Calculations on monoclinic Zr4Mo5Fe3 (space group C2/m) with PBE (remark: another spin order may be lower) yield a magnetic moment of 4.13 μB per formula unit.
Calculations on Sr5CoP4 (space group P-1) with r2SCAN (remark: the magnetic order is undecided) yield a magnetic moment per formula unit of 0.75 μB.
With PBEsol, we obtain for rhombohedral Ir3Ni (space group R-3m) a magnetic moment per formula unit of 0.11 μB.
Calculations on rhombohedral KOsF6 (potassium hexafluoroosmate(V)) (space group R-3m) with r2SCAN+D3(BJ) (remark: another spin order may be lower) yield a total magnetic moment of 3.00 μB per formula unit.